First-principles data

## orthorhombic Sc3Ni4Si4 (#71)
r²SCAN results
L*: 76
CIELAB b*: 3
chroma in the CIE L*a*b* colour space: 4

## orthorhombic TiVN2 (#59)
r²SCAN results
theoretical density: 5.67 g/cm^3
energy above the lowest-energy combination of other phases: 29 meV/atom
E_coh per atom: 6.35 eV per atom
D(E_F): 0.14 per eV per atom

## cubic HgCd3Te4(100) slab (#215), terminated by Hg (out of HgCd) over 2 Te, from the bulk band edges
HSE06 results
surface ionization potential (IP): 5.43 eV

## monoclinic SnHf2SiO8 (#10), in the SnGe2SiO8 lattice
HSE06 results
computed VBM–CBM gap: 4.88 eV

## hexagonal PuOs3B2 (#191)
r²SCAN results
interband part of Im ε(ω) at a photon energy of 0.5 eV: 81
interband part of Im ε(ω) at a photon energy of 0.75 eV: 59
interband part of Im ε(ω) at a photon energy of 1 eV: 43
interband part of Im ε(ω) at a photon energy of 1.25 eV: 35
interband part of Im ε(ω) at a photon energy of 1.5 eV: 27
interband part of Im ε(ω) at a photon energy of 2 eV: 16

## cubic Pd3Se4(311) slab (#227)
r²SCAN results
surface formation energy: 0.63 J m⁻²

## TiVRuSn (F-43m)
r²SCAN results
Ti local moment: 0.13 μ_B
V local moment: 2.37 μ_B
Ru local moment: 0.10 μ_B

## Sc2S3 (001) (Fddd)/Si (110) (Fd-3m) interface, fit 4
r2SCAN+rVV10 results
W_sep: 1.14 J m⁻²
smallest cross-interface atomic separation: 2.24 Å
interface dipole potential: -1.03 eV

## tetragonal BaSr12 (#87)
r²SCAN results
magnetization M: 0.19 μB/atom

## tetragonal Nb2NiIr (#123)
r²SCAN results
shear modulus G: 82.7 GPa
Young's modulus: 222 GPa
transverse contraction ratio: 0.34
theoretical density: 12.1 g/cm^3
bulk modulus: 237 GPa
universal elastic anisotropy index: 2.0

## β-AlF3
r²SCAN results
ratio of bulk modulus to shear modulus: 0.75
longitudinal sound velocity v_L: 7.00 km/s
transverse elastic wave velocity v_t: 4.85 km/s
average elastic wave velocity v_m: 5.28 km/s
Debye characteristic temperature: 683 K
amorphous limit of the lattice thermal conductivity: 1.8 W m-1 K-1

## tetragonal K2PdI4 (#139)
HSE06 results
computed E_g^dir: 2.05 eV
computed SOC-corrected band gap: 1.63 eV
computed SOC-corrected minimum direct gap: 1.96 eV

## monoclinic ZrPtZn11 (#12)
r²SCAN results
shear modulus G: 57.5 GPa
Young's modulus: 148 GPa
transverse contraction ratio: 0.29
theoretical density: 8.70 g/cm^3
bulk modulus: 116 GPa
universal elastic anisotropy index: 0.23

## hexagonal Sr3PbI8 (#186)
r²SCAN results
volume: 48.7 Å^3/atom

## AuCrSe2 (R-3m)
r²SCAN results
highest magnetic moment on any atom: 2.89 μ_B
magnetization: 0.00 T
FM stabilisation energy against the most favourable competing order: -3 meV per magnetic atom

## rhombohedral CuSc2O (#160), (0001) biaxial strain, ε = -1.5%
HSE06 results
minimum optical phonon frequency ω_min at the Γ point (imaginary modes negative): 143.5 1/cm

## NbP (103) (I41md) deposited on MgGeO3 (110) (C2/c)
r2SCAN+rVV10 with HSE06 band edges results
remark: this method failed a lab check: a barrier's change between two metals on one substrate
n-type Schottky barrier height: 0.70 eV
p-type Schottky barrier height: 3.89 eV

## I-Cu2WS4 (I-42m)
r2SCAN+rVV10 results
binding energy per atom relative to free atoms (SOC included): 4.58 eV per atom

## tetragonal Ru4CoAu4 (#139), -3.6% (100) biaxial strain, out-of-plane dimension fixed
optB88-vdW results
magnetization M: 0.31 μB/atom

## tetragonal TiSiAs (#129)
r²SCAN results
principal component of the electric field gradient at the titanium site: -0.44 ×10²¹ V/m²
η of the EFG at Ti: 0.00
Ti quadrupolar coupling constant C_Q (absolute value): 2.61 MHz
frequency of the uppermost Ti NQR line: 0.560 MHz
principal component of the electric field gradient at the silicon site: -3.78 ×10²¹ V/m²
η of the EFG at Si: 0.00

## rhombohedral La2CoMnO6, calculated at 300 K
r2SCAN+U results
wavenumber below which modes carry 50% of the heat in a polycrystal with 100 nm grains: 104 1/cm
wavenumber below which modes carry 90% of the heat in a polycrystal with 100 nm grains: 411 1/cm

## hexagonal CaPd2Au3 (#191)
r²SCAN results
interband part of Im ε(ω) at a photon energy of 0.5 eV: 18
interband part of Im ε(ω) at a photon energy of 0.75 eV: 33
interband part of Im ε(ω) at a photon energy of 1 eV: 18
interband part of Im ε(ω) at a photon energy of 1.25 eV: 26
interband part of Im ε(ω) at a photon energy of 1.5 eV: 26
interband part of Im ε(ω) at a photon energy of 2 eV: 14

## CoSi2 (110) (Fm-3m)/Ge (100) (Fd-3m) interface
r2SCAN+rVV10 results
smallest cross-interface atomic separation: 2.19 Å
interface dipole potential: 0.679 eV

## V3WMo8 (Immm)
r²SCAN results
interband part of Im ε(ω) at a photon energy of 3 eV: 21
interband part of Im ε(ω) at a photon energy of 5 eV: 18